Calculated properties

Q: What does HSE06 give for HfCa4N4 (P-1, No. 2)?
A: The assured DOS mass m_d* for holes from HSE06 is 2.58 m0.